Within r2SCAN+rVV10, Th6Si2PTe3 in C2/m is found to have a principal component of the electric field gradient at the silicon site of 0.85 ×10²¹ V/m², a Si-site field-gradient asymmetry parameter of 0.04, a principal component of the electric field gradient at the phosphorus site of 0.92 ×10²¹ V/m² and a P-site field-gradient asymmetry parameter of 0.44.